Calculated properties

Task: estimate the r2SCAN + SOC result for p-type carriers in bismuth zirconium oxide (BiZrO4) (space group P-1) (remark: The undoped crystal's own electrons and holes change the coefficient by 10 μV/K or more up to 10¹⁸ per cm³ at 900 K, and the second set's often at heavier doping and lower temperature too. Those values hang on the gap, and on giving electrons and holes the same relaxation time. r2SCAN usually makes a gap too narrow. HSE06 gives these bands a gap of 2.26 eV).
Answer: highest power factor over relaxation time (300 K) 8.3 ×10¹⁰ W/(m K² s), highest power factor over relaxation time (600 K) 8.0 ×10¹⁰ W/(m K² s) and highest power factor over relaxation time (900 K) 8.0 ×10¹⁰ W/(m K² s)

Q: What does HSE06 + SOC give for p-type carriers in barium tin telluride (BaSn3Te4) (space group Cmmm)?
A: The highest power factor over relaxation time (300 K) is 23 ×10¹⁰ W/(m K² s), the highest power factor over relaxation time (600 K) is 52 ×10¹⁰ W/(m K² s) and the highest power factor over relaxation time (900 K) is 69 ×10¹⁰ W/(m K² s).

Q: What does r2SCAN + SOC give for holes in Ti2NiRuSb2 (space group I-42d) (remark: The undoped crystal's own electrons and holes change the coefficient by 10 μV/K or more up to 10¹⁹ per cm³ at 600 K and up to 10²⁰ at 900 K, and the second set's often at heavier doping and lower temperature too. Those values, of which some even have their sign reversed, hang on the gap, and on giving electrons and holes the same relaxation time. HSE06 gives these bands a gap of 0.75 eV)?
A: The highest power factor over relaxation time (with a coefficient of at least 100 microvolt per K, 300 K) is 9.8 ×10¹⁰ W/(m K² s).

Q: What does r2SCAN + SOC give for p-type carriers in pyrochlore Sc2Ge2O7?
A: The highest power factor over relaxation time (300 K) is 38 ×10¹⁰ W/(m K² s), the highest power factor over relaxation time (600 K) is 56 ×10¹⁰ W/(m K² s) and the highest power factor over relaxation time (900 K) is 60 ×10¹⁰ W/(m K² s).

Q: What does r2SCAN + SOC give for electrons in Sr3As4 (space group Fdd2) (remark: The undoped crystal's own electrons and holes change the coefficient by 10 μV/K or more up to 10¹⁹ per cm³ at 900 K, and the second set's often at heavier doping and lower temperature too. Those values hang on the gap, and on giving electrons and holes the same relaxation time. r2SCAN usually makes a gap too narrow. HSE06 gives these bands a gap of 1.12 eV)?
A: The highest power factor over relaxation time (300 K) is 9.0 ×10¹⁰ W/(m K² s), the highest power factor over relaxation time (600 K) is 25 ×10¹⁰ W/(m K² s) and the highest power factor over relaxation time (900 K) is 37 ×10¹⁰ W/(m K² s).

Task: estimate the r2SCAN + SOC result for holes in SrLa2O4 (space group Fd-3m) (remark: The holes are so heavy that they may hop rather than move in bands, which the calculation assumes).
Answer: highest power factor over relaxation time (300 K) 18 ×10¹⁰ W/(m K² s), highest power factor over relaxation time (600 K) 18 ×10¹⁰ W/(m K² s) and highest power factor over relaxation time (900 K) 18 ×10¹⁰ W/(m K² s)

Q: What does r2SCAN + SOC give for holes in Ca4Sb2Te (space group I-42d)?
A: The highest power factor over relaxation time (with a coefficient of at least 100 microvolt per K, 300 K) is 3.5 ×10¹⁰ W/(m K² s).

Task: estimate the r2SCAN + SOC result for electron transport in cadmium telluride (CdTe) (space group P6_422) (remark: The undoped crystal's own electrons and holes change the coefficient by 10 μV/K or more up to 10¹⁸ per cm³ at 900 K, and the second set's often at heavier doping and lower temperature too. Those values hang on the gap, and on giving electrons and holes the same relaxation time. r2SCAN usually makes a gap too narrow. HSE06 gives these bands a gap of 0.81 eV).
Answer: highest power factor over relaxation time (with a coefficient of at least 100 microvolt per K, 900 K) 5.2 ×10¹⁰ W/(m K² s)

Task: estimate the HSE06 + SOC result for electrons in BaSrZn2O2Te2 (space group P3m1).
Answer: highest power factor over relaxation time (300 K) 16 ×10¹⁰ W/(m K² s), highest power factor over relaxation time (600 K) 48 ×10¹⁰ W/(m K² s) and highest power factor over relaxation time (900 K) 83 ×10¹⁰ W/(m K² s)

Q: What does r2SCAN + SOC give for electron transport in copper indium gallium telluride (Cu2InGaTe4) (space group I-4) (remark: The undoped crystal's own electrons and holes change the coefficient by 10 μV/K or more up to 10¹⁸ per cm³ at 900 K, and the second set's often at heavier doping and lower temperature too. Those values hang on the gap, and on giving electrons and holes the same relaxation time. r2SCAN usually makes a gap too narrow. HSE06 gives these bands a gap of 1.00 eV)?
A: The highest power factor over relaxation time (with a coefficient of at least 100 microvolt per K, 300 K) is 1.0 ×10¹⁰ W/(m K² s) and the highest power factor over relaxation time (with a coefficient of at least 100 microvolt per K, 600 K) is 30 ×10¹⁰ W/(m K² s).

Q: What does r2SCAN + SOC give for holes in Cu2Ga2SeS3 (space group C2) (remark: The undoped crystal's own electrons and holes change the coefficient by 10 μV/K or more up to 10¹⁸ per cm³ at 900 K, and the second set's often at heavier doping and lower temperature too. Those values hang on the gap, and on giving electrons and holes the same relaxation time. r2SCAN usually makes a gap too narrow. HSE06 gives these bands a gap of 1.93 eV)?
A: The highest power factor over relaxation time (with a coefficient of at least 100 microvolt per K, 300 K) is 11 ×10¹⁰ W/(m K² s).

Task: estimate the r2SCAN + SOC result for electrons in Rh(SO4)F (space group P-1).
Answer: highest power factor over relaxation time (300 K) 20 ×10¹⁰ W/(m K² s), highest power factor over relaxation time (600 K) 37 ×10¹⁰ W/(m K² s) and highest power factor over relaxation time (900 K) 46 ×10¹⁰ W/(m K² s)